Computed values

## Ba₂Sr₂Zn₃F₁₄ in P3
GGA-PBEsol results
mixing energy relative to Sr₄Zn₃F₁₄ and Ba₄Zn₃F₁₄ in the P-62m structure: 2.648 meV atom⁻¹